Crystal & Symmetry & Functional & Remark & Total magnetic moment [μB/formula unit] \\
\hline
Ni3Pt & Fm-3m & PBE & another spin order may be lower & 1.98 \\
Ca2(O2)Br3 & C2/m, No. 12 & r²SCAN+rVV10 & - & 0.00 \\
Ag6Al10B & R3m, No. 160 & r2SCAN & - & 0.00 \\
Er4HgS2 & Cmcm & r2SCAN & 4f moments left out & 0.00 \\